* Al1 As4 Ga3 in I-42m: PBEsol+D3 unit cell volume 365.4 Å³, number of atoms in the cell 16, volume per atom 22.83 Å³
* Cd1 Eu10 Mg1 in I4/mmm: r2SCAN meta-GGA cell volume V 926.3 Å³, number of formula units Z 2
* Ge1 O8 Si2 Sn1 in P2/m: rigid-ion Morse (force field) unit cell volume (12 atoms) 113.4 Å³, volume per atom 9.450 Å³
* Be5 Sc1 in P6/mmm: r2SCAN meta-GGA conventional cell volume 62.45 Å³, number of formula units Z 1
* Mg3 S5 Se2 Zn4 in R3m: HSE06 hybrid DFT cell volume (hexagonal axes) 926.0 Å³, number of formula units Z 3
* Ba2 Fe2 O5 in Ama2: HSE06 hybrid DFT unit-cell volume (Z = 4) 539.6 Å³
* Te1 Ti2 in I4/mmm: r2SCAN meta-GGA cell volume 109.4 Å³, number of atoms in the cell 6
* Al1 Ga1 Li2 O4 in C2/m: PET-MAD-S 1.6 (machine-learned potential) unit-cell volume 134.4 Å³, number of formula units Z 2
* CeSi in Pnma: GGA-PBEsol cell volume V 178.4 Å³, number of formula units Z 4
* C1 Sn1 in P42/mnm: GGA-PBEsol unit cell volume (Z = 4) 133.7 Å³
* Ge5 Sr1 Te6 in C2/m: r2SCAN meta-GGA unit cell volume 700.3 Å³, number of atoms in the cell 24
* tetragonal TlInTe2: r2SCAN meta-GGA unit-cell volume 545.6 Å³, number of formula units Z 4
* Au1 Ga1 Te2 in I-42d: BLYP+D4 cell volume 484.5 Å³, number of formula units Z 4
* Mg1 P2 Si1 in R-3m: PET-OMAD-S (machine-learned potential) unit cell volume (hexagonal axes) 195.5 Å³, number of formula units Z 3
* Ag1 Cs2 Sb1 in Cmcm: r2SCAN meta-GGA volume of the unit cell 680.3 Å³, number of atoms in the cell 16, volume per atom 42.52 Å³
* Sb3 Sn1 V2 in Cmcm: r2SCAN meta-GGA unit-cell volume (Z = 4) 503.8 Å³